Simulation summary

zinc-blende InP (space group F-43m)
functional: RPBE
sound velocity, longitudinal: 4.62 km s⁻¹
transverse acoustic velocity: 2.62 km s⁻¹
Debye temperature TD: 286 K
measured: longitudinal speed of sound 5.13 km/s, transverse speed of sound 3.103 km/s (zincblende, 300 K, one of two shear modes), Debye temperature 321 K

rhombohedral HfV2MoO6 (space group R3)
functional: r2SCAN
remark: doubtful: two programs disagree under PBEsol
a: 5.161 angstrom
unit cell dimension c: 14.52 angstrom

tetragonal CaZrCo4P4 (space group P4/mmm)
functional: r2SCAN
orbital-resolved DOS at EF for Ca 3d (eV⁻¹ per Ca atom): 0.15
orbital-resolved DOS at EF for Zr 4d (eV⁻¹ per Zr atom): 0.48
orbital-resolved DOS at EF for Co 3d (eV⁻¹ per Co atom): 0.40
orbital-resolved DOS at EF for P 3p (eV⁻¹ per P atom): 0.13

monoclinic SrMgO4 (space group C2)
functional: AM05
hole effective mass (harmonic mean over directions): 1.911 m₀